Simulation summary

Formula, Symmetry, Case, Functional, Change in cell volume induced by one extra aluminum atom [Å³], ΔM_tot of the cell on adding one Al atom [μB]
Ba2CaO3, P-3m1, aluminum interstitial defect, r²SCAN, 14.7, 0.00